| formula | space group | theory | mean Bader basin volume (Rb) [Å³] | mean Bader basin volume (K) [Å³] | mean Bader basin volume (Sc) [Å³] | mean Bader basin volume (V) [Å³] | mean Bader basin volume (O) [Å³] |
|---|---|---|---|---|---|---|---|
| V2ScK2RbO8 | P-3m1 | r2SCAN | 25.6 | 18.1 | 8.4 | 7.5 | 16.5 |